## trigonal Zn₄SSeTe₂ (P3m1)
r2SCAN+D3(BJ) results
hole effective mass (harmonic mean over directions): 0.299 m0

## tetragonal YCdAsO (P4/nmm), fixed YZnAsO cell
GGA-PBEsol results
hole effective mass (harmonic mean over directions): 0.284 m0
Voigt–Reuss–Hill shear modulus: 55.65 GPa
E_VRH: 143.9 GPa
elastic stiffness c11: 223.4 GPa
elastic stiffness c12: 92.83 GPa

## MgBe2ZnS4 (P-42m)
mBEEF results
hole effective mass (harmonic mean over directions): 0.578 m0

## Cu2Al2S3O (Pm)
LDA+U results
remark: doubtful
hole effective mass (harmonic mean over directions): 0.655 m0

## rhombohedral SrCaO₂ (R3̄m), (0001)-plane biaxial strain: +1%
r2SCAN meta-GGA results
hole effective mass (harmonic mean over directions): 0.960 m0
total energy per atom referenced to zero strain: 1.801 meV/atom
⟨σ_∥⟩ (tension positive): 2.042 GPa

## Al5GaP5As (Pmm2), +2.25% shear strain between [001] and [010]
GGA-PBEsol results
hole effective mass (harmonic mean over directions): 0.318 m0
total energy per atom referenced to zero strain: 1.925 meV/atom
shearing stress (τ): 1.319 GPa

## rhombohedral PbHg₂MgTe₄ (R3m)
GGA-PBEsol results
remark: doubtful: the gap is so narrow that the bands may be inverted
hole effective mass (harmonic mean over directions): 0.141 m0

## monoclinic KNaTeBr₂Cl₄ (C2)
r2SCAN+D3(BJ)-ATM results
remark: doubtful
hole effective mass (harmonic mean over directions): 2.501 m0

## trigonal Mn₂GeCl₆ (P3̄1m)
rev-vdW-DF2 results
remark: doubtful
hole effective mass (harmonic mean over directions): 1.561 m0

## tetragonal Ba₂OTe (P4/nmm), (001)-plane biaxial strain: -3%
r2SCAN meta-GGA results
hole effective mass (harmonic mean over directions): 0.495 m0
median photon energy hν for optical transitions: 6.014 eV
total energy per atom referenced to zero strain: 21.19 meV/atom
⟨σ_∥⟩ (tension positive): -3.563 GPa

## orthorhombic CdPb₂SSe₂ (Cmc2₁)
DFT-LDA results
remark: doubtful
hole effective mass (harmonic mean over directions): 0.336 m0

## CaMgTi4O10 (Amm2)
r2SCAN meta-GGA results
hole effective mass (harmonic mean over directions): 2.406 m0

## rhombohedral Sr₂BiSbO₆ (R3̄)
GGA-PBEsol results
hole effective mass (harmonic mean over directions): 1.187 m0
Voigt–Reuss–Hill shear modulus: 41.71 GPa
E_VRH: 112.5 GPa
highest zone-center phonon frequency of the computed cell: 654.9 cm^-1
ν_H: 0.349
polycrystalline P-wave velocity: 5.151 km s⁻¹

## RuOsTe4 (P2/m)
GGA-PBEsol results
hole effective mass (harmonic mean over directions): 0.392 m0
Voigt–Reuss–Hill shear modulus: 77.54 GPa
E_VRH: 193.7 GPa
ν_H: 0.249
polycrystalline P-wave velocity: 4.865 km s⁻¹

## rhombohedral MgSc₂HfO₆ (R3̄)
r2SCAN meta-GGA results
hole effective mass (harmonic mean over directions): 2.844 m0

## trigonal ZrHfSnS₆ (P3m1)
r2SCAN+rVV10 results
hole effective mass (harmonic mean over directions): 0.868 m0
Voigt–Reuss–Hill shear modulus: 25.30 GPa
E_VRH: 62.09 GPa
elastic stiffness c11: 144.9 GPa
elastic stiffness c12: 31.83 GPa